6H-RuBaO3, neutral V_{Ru}, 4f site at (1/3, 2/3, 0.66), Ru-rich limit by r2SCAN → energy of formation with atoms fixed at their unrelaxed positions 4.65 eV, net moment change 2 μ_B
MnH2CPO6 (space group C2/m, no. 12), neutral V_{C}, under carbon-rich conditions by r²SCAN+U → energy of formation with atoms fixed at their unrelaxed positions 8.46 eV, net moment change 0.0 μ_B
Zn4OS3 (space group P-43m, no. 215), neutral V_{O}, under oxygen-rich conditions by r2SCAN → energy of formation with atoms fixed at their unrelaxed positions 4.66 eV, net moment change 0.0 μ_B
IrSr2O4 (space group I4_1/acd, no. 142), neutral V_{O}, Wyckoff position 16f (0.2, 0.45, 0.12), in the O-rich limit by r2SCAN → energy of formation with atoms fixed at their unrelaxed positions 3.87 eV, net moment change 0.2 μ_B